LiMn₅CoP₄ in Amm2 was studied in r²SCAN, where its volume equals 12.4 Å³ per atom. Within PET-OMat-S (machine-learned potential), Mg₄Zn₃CdIn₄ in P4̄3m is found to have a transverse speed of sound in a polycrystal of 1.862 km/s and an elastic Debye temperature of 217.3 K. Ra₂GdOsO₆ in Fm3̄m was studied in r²SCAN, where its sizes of spin moments (with spin-orbit coupling, Gd) equals 6.80 μB and its sizes of spin moments (with spin-orbit coupling, Os) equals 1.31 μB. Sc₂ZrGa in P4/mmm was studied in r²SCAN, where its calculated band gap equals 0.00 eV.